First-principles data

Calculations on Ga substituting for Ge (site 4 of 5) in ordered Si0.125Ge0.875 (Amm2, no. 38) (1/28 substitution) with LDA yield a calculated HOMO-LUMO energy gap ΔEHL of 0.000 eV. Calculations on Pt substituting for Co in Hf2CoAuSn2 (R3m, no. 160) (1/4 substitution) with SCAN yield a calculated HOMO-LUMO energy gap ΔEHL of 0.000 eV. Calculations on Te substituting for Se in CsMo3Se3 (P63/m, no. 176) (1/12 substitution) with revPBE yield a calculated HOMO-LUMO energy gap ΔEHL of 0.000 eV. Calculations on neutral antisite Se on the Mo sublattice (site 2 of 3) in ordered MoS0.5Se1.5 (P-6m2, no. 187) (36-atom simulation cell) with r2SCAN+D3(BJ) yield a calculated HOMO-LUMO energy gap ΔEHL of 0.000 eV. Calculations on neutral antisite Al on the P sublattice (next to 1 Al and 3 In) in In2AlP2As (P3m1, no. 156) (24-atom simulation cell) with PBE yield a calculated HOMO-LUMO energy gap ΔEHL of 0.000 eV. Calculations on Hg3Zn3Se5Te (P3m1, no. 156) with r²SCAN yield a calculated HOMO-LUMO energy gap ΔEHL of 0.000 eV. With PBEsol, we obtain for P substituting for O (site 2 of 4) in BaSr2Hf3O9 (P4/mmm) (1 in 18) a calculated HOMO-LUMO energy gap ΔEHL of 0.000 eV. Calculations on a neutral vacant N site (site 3 of 4) in B3N2P (Cm, no. 8) (36-atom simulation cell) with r²SCAN yield a calculated HOMO-LUMO energy gap ΔEHL of 0.000 eV. Calculations on LiGaSe2 (R3m, no. 160) with PBE yield a calculated HOMO-LUMO energy gap ΔEHL of 0.000 eV. With HSE06, we obtain for F substituting for O in SrCu2O2 (I41/amd, no. 141) (12.5% F doping) a calculated HOMO-LUMO energy gap ΔEHL of 0.861 eV, a total spin magnetic moment of the cell of 0.999 μ_B and a maximum spin magnetic moment on a single atom of 0.167 μ_B. Calculations on the neutral N self-interstitial in Ge3N4 (I-43d, no. 220) (28-atom simulation cell) with PBE0@PBE yield a calculated HOMO-LUMO energy gap ΔEHL of 2.101 eV, a total spin magnetic moment of the cell of 0.999 μ_B and a maximum spin magnetic moment on a single atom of 0.171 μ_B. Calculations on Cu2ZnGeTe4 (I-4) (under +0.8% of biaxial strain in the (001) plane) with r²SCAN yield a calculated HOMO-LUMO energy gap ΔEHL of 0.000 eV. With PBE0, we obtain for As substituting for O (site 1 of 2) in ScAlO3 perovskite (8.33% As doping) a calculated HOMO-LUMO energy gap ΔEHL of 0.000 eV.